First-principles data

formula  method  remark  refractive index at 633 nm
amorphous In0.64Zn0.21Ga0.09Sn0.06O1.425  r2SCAN with HSE06's shift  a learned potential made the glass  2.113